Calculated properties

We ran r2SCAN on Pt2W3N in P4132 and found that its Im ε_inter at ħω = 0.5 eV is 113, its Im ε_inter at ħω = 0.75 eV is 71, its Im ε_inter at ħω = 1 eV is 45, its Im ε_inter at ħω = 1.25 eV is 47, its Im ε_inter at ħω = 1.5 eV is 37 and its Im ε_inter at ħω = 2 eV is 33.
We ran r2SCAN+rVV10 on Au2SbF8 in C2/m and found that its Im ε_inter at ħω = 3 eV is 0.10 and its Im ε_inter at ħω = 5 eV is 1.7.
When IrYP in P213 is calculated with r2SCAN, the Im ε_inter at ħω = 0.5 eV is 42, the Im ε_inter at ħω = 0.75 eV is 32, the Im ε_inter at ħω = 1 eV is 23, the Im ε_inter at ħω = 1.25 eV is 21, the Im ε_inter at ħω = 1.5 eV is 16 and the Im ε_inter at ħω = 2 eV is 21.
We ran r2SCAN on Mn3B4 in Immm and found that its Im ε_inter at ħω = 3 eV is 12 and its Im ε_inter at ħω = 5 eV is 8.8.
When Th4GeAsSe2 in P2/m is calculated with r2SCAN+rVV10, the Im ε_inter at ħω = 3 eV is 6.8 and the Im ε_inter at ħω = 5 eV is 8.7.
We ran r2SCAN on Sn3AgRh4La2 in P-4m2 and found that its Im ε_inter at ħω = 0.5 eV is 71, its Im ε_inter at ħω = 0.75 eV is 43, its Im ε_inter at ħω = 1 eV is 36, its Im ε_inter at ħω = 1.25 eV is 26, its Im ε_inter at ħω = 1.5 eV is 19 and its Im ε_inter at ħω = 2 eV is 18.
We ran r2SCAN on NiYbSi2 in Cmcm and found that its Im ε_inter at ħω = 3 eV is 11 and its Im ε_inter at ħω = 5 eV is 8.7.
We ran r2SCAN on D023-Ga3Zr and found that its Im ε_inter at ħω = 0.5 eV is 27, its Im ε_inter at ħω = 0.75 eV is 19, its Im ε_inter at ħω = 1 eV is 26, its Im ε_inter at ħω = 1.25 eV is 27, its Im ε_inter at ħω = 1.5 eV is 27 and its Im ε_inter at ħω = 2 eV is 36.
We ran r2SCAN on Ag5ScLa6 in Cmmm and found that its Im ε_inter at ħω = 3 eV is 8.5 and its Im ε_inter at ħω = 5 eV is 5.3.
We ran r2SCAN on YMg11Rh in C2/m and found that its Im ε_inter at ħω = 0.5 eV is 110, its Im ε_inter at ħω = 0.75 eV is 64, its Im ε_inter at ħω = 1 eV is 38, its Im ε_inter at ħω = 1.25 eV is 25, its Im ε_inter at ħω = 1.5 eV is 22 and its Im ε_inter at ħω = 2 eV is 18.
We ran r2SCAN on Al2Ga2Ca in P4/nmm and found that its Im ε_inter at ħω = 3 eV is 27 and its Im ε_inter at ħω = 5 eV is 5.1.
We ran r2SCAN+U+rVV10 on MnIrBr6 in P-31m and found that its Im ε_inter at ħω = 3 eV is 2.0 and its Im ε_inter at ħω = 5 eV is 3.0.
When Zr2HfScAs4 in P2/m is calculated with r2SCAN, the Im ε_inter at ħω = 3 eV is 10 and the Im ε_inter at ħω = 5 eV is 11.
We ran r2SCAN+rVV10 on BiSb in Pmma and found that its Im ε_inter at ħω = 3 eV is 11 and its Im ε_inter at ħω = 5 eV is 4.1.
When Zn2Au6Ge in C2/m is calculated with r2SCAN, the Im ε_inter at ħω = 0.5 eV is 111, the Im ε_inter at ħω = 0.75 eV is 81, the Im ε_inter at ħω = 1 eV is 63, the Im ε_inter at ħω = 1.25 eV is 39, the Im ε_inter at ħω = 1.5 eV is 25 and the Im ε_inter at ħω = 2 eV is 14.
When Sc5PS5 in C2/m is calculated with r2SCAN, the Im ε_inter at ħω = 0.5 eV is 4.0, the Im ε_inter at ħω = 0.75 eV is 7.9, the Im ε_inter at ħω = 1 eV is 8.3, the Im ε_inter at ħω = 1.25 eV is 4.0, the Im ε_inter at ħω = 1.5 eV is 2.1 and the Im ε_inter at ħω = 2 eV is 1.3.
When AlIrCrTi in F-43m is calculated with r2SCAN, the Im ε_inter at ħω = 0.5 eV is 30, the Im ε_inter at ħω = 0.75 eV is 12, the Im ε_inter at ħω = 1 eV is 8.6, the Im ε_inter at ħω = 1.25 eV is 9.0, the Im ε_inter at ħω = 1.5 eV is 20 and the Im ε_inter at ħω = 2 eV is 27.
We ran r2SCAN+rVV10 on VHSe in P21/m and found that its Im ε_inter at ħω = 3 eV is 11 and its Im ε_inter at ħω = 5 eV is 8.3.
We ran r2SCAN on Bi2SnRh7Te2 in C2/m and found that its Im ε_inter at ħω = 0.5 eV is 54, its Im ε_inter at ħω = 0.75 eV is 46, its Im ε_inter at ħω = 1 eV is 39, its Im ε_inter at ħω = 1.25 eV is 33, its Im ε_inter at ħω = 1.5 eV is 35 and its Im ε_inter at ħω = 2 eV is 26.
When Ni2AuGe4 in R-3m is calculated with r2SCAN, the Im ε_inter at ħω = 0.5 eV is 63, the Im ε_inter at ħω = 0.75 eV is 41, the Im ε_inter at ħω = 1 eV is 28, the Im ε_inter at ħω = 1.25 eV is 30, the Im ε_inter at ħω = 1.5 eV is 30 and the Im ε_inter at ħω = 2 eV is 24.
When Pt9NbY2 in P4/mmm is calculated with r2SCAN, the Im ε_inter at ħω = 0.5 eV is 12, the Im ε_inter at ħω = 0.75 eV is 13, the Im ε_inter at ħω = 1 eV is 25, the Im ε_inter at ħω = 1.25 eV is 30, the Im ε_inter at ħω = 1.5 eV is 27 and the Im ε_inter at ħω = 2 eV is 38.
When Ca2C2H in C2/c is calculated with r2SCAN, the Im ε_inter at ħω = 3 eV is 1.4 and the Im ε_inter at ħω = 5 eV is 3.7.
We ran r2SCAN on Ti3Zn5 in I4/mmm and found that its Im ε_inter at ħω = 0.5 eV is 43, its Im ε_inter at ħω = 0.75 eV is 32, its Im ε_inter at ħω = 1 eV is 32, its Im ε_inter at ħω = 1.25 eV is 28, its Im ε_inter at ħω = 1.5 eV is 28 and its Im ε_inter at ħω = 2 eV is 22.
When HfNi5Ge in P4/mmm is calculated with r2SCAN, the Im ε_inter at ħω = 3 eV is 15 and the Im ε_inter at ħω = 5 eV is 11.